Computed values

formula & space group & system & theory & result & experiment \\
\hline
ScGaAl2N4 & P-42m & +3.6% biaxial strain in the (001) plane & DFT-PBEsol & lowest zone-center optical phonon frequency (negative if imaginary) 197.9 1/cm & - \\
rutile tin dioxide & - & +1% uniaxial strain along [001] & DFT-PBEsol & lowest zone-center optical phonon frequency (negative if imaginary) 105.6 1/cm; direction-averaged lattice contribution to the thermal conductivity at 300 K 37.01 W/m-K; basal-plane (⊥ c) lattice thermal conductivity at T = 300 K 31.84 W/m-K; lattice thermal conductivity κ$_{L}$ along c at 300 K 47.34 W/m-K; direction-averaged lattice contribution to the thermal conductivity at 300 K with every element isotopically pure 38.87 W/m-K & unstrained SnO2 (P42/mnm): thermal conductivity 30.3 W/(m K) (ceramic, 311 K, 98% SnO2, bulk density 6.62 g/cm3); unstrained SnO2 (rutile, P42/mnm): thermal conductivity 55 W/(m K) (in the basal plane); unstrained SnO2 (tetragonal, P42/mnm): thermal conductivity 51.4 W/(m K) (single crystal, along c, 298 K, laser flash) \\
Zn$_{2}$STe & P3m1 & at 2 GPa & DFT-PBEsol & lowest zone-center optical phonon frequency (negative if imaginary) 47.13 1/cm; direction-averaged lattice contribution to the thermal conductivity at 300 K 10.00 W/m-K; basal-plane (⊥ c) lattice thermal conductivity at T = 300 K 11.05 W/m-K; direction-averaged lattice contribution to the thermal conductivity at 300 K with every element isotopically pure 10.42 W/m-K & - \\
LiGa & Fd$\bar{3}$m & -3% biaxial strain in the (001) plane, other dimensions held & DFT-PBE & lowest zone-center optical phonon frequency (negative if imaginary) 179.2 1/cm & - \\
Cu3Au-type NaPb$_{3}$ & - & - & PET-OMAD-S (machine-learned potential) & lowest zone-center optical phonon frequency (negative if imaginary) 37.26 1/cm & - \\
W$_{5}$Mo$_{2}$ & Fmmm & - & DFT-PBE & lowest zone-center optical phonon frequency (negative if imaginary) 55.21 1/cm & - \\
L10 AuCu & - & - & PET-OMat-S (machine-learned potential) & lowest zone-center optical phonon frequency (negative if imaginary) 147.1 1/cm & - \\
ScLiGe & P6$_{3}$mc & - & DFT-PBEsol & lowest zone-center optical phonon frequency (negative if imaginary) 52.99 1/cm & - \\
lithium oxide & Fm$\bar{3}$m & at 9 GPa & DFT-PBEsol & lowest zone-center optical phonon frequency (negative if imaginary) 528.6 1/cm; direction-averaged lattice contribution to the thermal conductivity at 300 K 39.82 W/m-K; direction-averaged lattice contribution to the thermal conductivity at 300 K with every element isotopically pure 42.00 W/m-K & - \\
AlB$_{2}$N$_{2}$P & P3m1 & - & DFT-PBE & lowest zone-center optical phonon frequency (negative if imaginary) 164.5 1/cm & - \\
Pb$_{2}$HgTe$_{3}$ & P$\bar{3}$m1 & - & DFT-PBEsol & lowest zone-center optical phonon frequency (negative if imaginary) 39.08 1/cm & - \\
RbO$_{3}$Br & R3m & - & DFT-PBEsol & lowest zone-center optical phonon frequency (negative if imaginary) 74.78 1/cm & - \\
B1 tantalum carbide & - & +0.8% biaxial strain in the (001) plane & MACE-MPA-0 (machine-learned potential) & lowest zone-center optical phonon frequency (negative if imaginary) 419.0 1/cm & - \\
hexagonal diamond silicon & - & +1.5% shear strain between [1-100] and [11-20] & DFT-PBEsol & lowest zone-center optical phonon frequency (negative if imaginary) 93.11 1/cm; direction-averaged lattice contribution to the thermal conductivity at 300 K 95.69 W/m-K; basal-plane (⊥ c) lattice thermal conductivity at T = 300 K 102.4 W/m-K; lattice thermal conductivity κ$_{L}$ along c at 300 K 82.33 W/m-K; direction-averaged lattice contribution to the thermal conductivity at 300 K with every element isotopically pure 100.1 W/m-K & unstrained Si (cubic, Fd-3m): thermal conductivity 149 W/(m K) (single crystal); unstrained Si (diamond, Fd-3m): thermal conductivity 1.5 W/(cm K), thermal conductivity 1.45 W/(cm K) (300 K) \\
BaMg$_{2}$Bi$_{2}$ & P$\bar{3}$m1 & - & DFT-PBEsol & lowest zone-center optical phonon frequency (negative if imaginary) 50.67 1/cm; direction-averaged lattice contribution to the thermal conductivity at 300 K 5.397 W/m-K; basal-plane (⊥ c) lattice thermal conductivity at T = 300 K 5.553 W/m-K; lattice thermal conductivity κ$_{L}$ along c at 300 K 5.083 W/m-K; direction-averaged lattice contribution to the thermal conductivity at 300 K with every element isotopically pure 5.445 W/m-K & - \\
TiTaCu2 & P-6m2 & - & PET-OMAD-S (machine-learned potential) & lowest zone-center optical phonon frequency (negative if imaginary) 63.93 1/cm & - \\
nickel monosilicide & Pmmn & -0.75% uniaxial strain along [100] & DFT (LDA) & lowest zone-center optical phonon frequency (negative if imaginary) 178.7 1/cm & - \\
aluminum nitride & - & -1% biaxial strain in the (0001) plane & DFT-PBEsol & lowest zone-center optical phonon frequency (negative if imaginary) 229.2 1/cm; direction-averaged lattice contribution to the thermal conductivity at 300 K 338.5 W/m-K; basal-plane (⊥ c) lattice thermal conductivity at T = 300 K 349.8 W/m-K; lattice thermal conductivity κ$_{L}$ along c at 300 K 316.0 W/m-K; direction-averaged lattice contribution to the thermal conductivity at 300 K with every element isotopically pure 339.0 W/m-K & unstrained AlN (P63mc): thermal conductivity 170 W/(m K) (manufacturer's data), thermal conductivity 285 W/(m K) (300 K); unstrained AlN (wurtzite, P63mc): thermal conductivity 180 W/(m K) (ceramic) \\
hexagonal La2O3 & P-3m1 & -1% uniaxial strain along [11-20] & DFT-PBEsol & lowest zone-center optical phonon frequency (negative if imaginary) 103.6 1/cm; direction-averaged lattice contribution to the thermal conductivity at 300 K 3.796 W/m-K; basal-plane (⊥ c) lattice thermal conductivity at T = 300 K 3.863 W/m-K; lattice thermal conductivity κ$_{L}$ along c at 300 K 3.662 W/m-K; direction-averaged lattice contribution to the thermal conductivity at 300 K with every element isotopically pure 3.797 W/m-K & - \\
6H-silicon carbide & P6$_{3}$mc & started as P63mc (form 2) & DFT-PBEsol & lowest zone-center optical phonon frequency (negative if imaginary) 139.5 1/cm; basal-plane (⊥ c) lattice thermal conductivity at T = 300 K 415.2 W/m-K & thermal conductivity 4.9 W/(cm K) (6H, in the basal plane, 298 K) \\
Nb$_{3}$Ru$_{2}$Al & P4/mmm & - & DFT-PBEsol & lowest zone-center optical phonon frequency (negative if imaginary) 90.63 1/cm; basal-plane resistivity due to electron-phonon scattering at 300 K 32.41 μΩ cm; 300 K lattice-scattering resistivity along c 101.7 μΩ cm; λ$_{e}$-ph 0.755; 300 K electron mean free path 3.893 nm & - \\
Sc$_{2}$InYN$_{4}$ & R$\bar{3}$m & - & DFT-PBEsol & lowest zone-center optical phonon frequency (negative if imaginary) 95.80 1/cm; direction-averaged lattice contribution to the thermal conductivity at 300 K 9.424 W/m-K; basal-plane (⊥ c) lattice thermal conductivity at T = 300 K 10.85 W/m-K; lattice thermal conductivity κ$_{L}$ along c at 300 K 6.580 W/m-K; direction-averaged lattice contribution to the thermal conductivity at 300 K with every element isotopically pure 9.428 W/m-K & - \\
ScAl$_{2}$N$_{3}$ & P3m1 & - & DFT-PBEsol & lowest zone-center optical phonon frequency (negative if imaginary) 118.1 1/cm; direction-averaged lattice contribution to the thermal conductivity at 300 K 88.00 W/m-K; basal-plane (⊥ c) lattice thermal conductivity at T = 300 K 108.8 W/m-K; lattice thermal conductivity κ$_{L}$ along c at 300 K 46.37 W/m-K; direction-averaged lattice contribution to the thermal conductivity at 300 K with every element isotopically pure 88.07 W/m-K & - \\
B2 MgAg & - & +3% biaxial strain in the (001) plane & PET-MAD-S 1.6 (machine-learned potential) & lowest zone-center optical phonon frequency (negative if imaginary) 191.2 1/cm & - \\
rock-salt PbSe & Fm-3m & -1% uniaxial strain along [001] & DFT-PBEsol & lowest zone-center optical phonon frequency (negative if imaginary) 47.73 1/cm; direction-averaged lattice contribution to the thermal conductivity at 300 K 2.266 W/m-K; basal-plane (⊥ c) lattice thermal conductivity at T = 300 K 2.096 W/m-K; lattice thermal conductivity κ$_{L}$ along c at 300 K 2.605 W/m-K; direction-averaged lattice contribution to the thermal conductivity at 300 K with every element isotopically pure 2.279 W/m-K & unstrained PbSe (Fm-3m): thermal conductivity 0.017 W/(cm K) (298 K, lattice part); unstrained PbSe (cubic, Fm-3m): thermal conductivity 1.7 W/(m K) (single crystal, 300 K) \\
SbGa$_{3}$P$_{4}$ & I$\bar{4}$2m & - & DFT-PBEsol & lowest zone-center optical phonon frequency (negative if imaginary) 42.53 1/cm & - \\
hcp Mg & P63/mmc & +0.5% biaxial strain in the (0001) plane & PBE+D3 & lowest zone-center optical phonon frequency (negative if imaginary) 125.7 1/cm & - \\
MoRhAl$_{2}$ & P4/mmm & - & DFT-PBEsol & lowest zone-center optical phonon frequency (negative if imaginary) 71.60 1/cm & - \\
InAl$_{2}$P$_{2}$As & I$\bar{4}$m2 & - & DFT (LDA) & lowest zone-center optical phonon frequency (negative if imaginary) 79.14 1/cm & - \\
Al3PAs2 & P3m1 & - & PET-OMat-S+D3(BJ) (machine-learned potential) & lowest zone-center optical phonon frequency (negative if imaginary) 61.10 1/cm; direction-averaged lattice contribution to the thermal conductivity at 300 K 50.10 W/m-K; basal-plane (⊥ c) lattice thermal conductivity at T = 300 K 55.10 W/m-K; lattice thermal conductivity κ$_{L}$ along c at 300 K 40.10 W/m-K; direction-averaged lattice contribution to the thermal conductivity at 300 K with every element isotopically pure 50.10 W/m-K & - \\
LiPF6 & R-3 & - & DFT-PBEsol & lowest zone-center optical phonon frequency (negative if imaginary) 82.08 1/cm & - \\
ZnSiN2 & P3m1 & - & DFT-PBE & lowest zone-center optical phonon frequency (negative if imaginary) 164.1 1/cm & - \\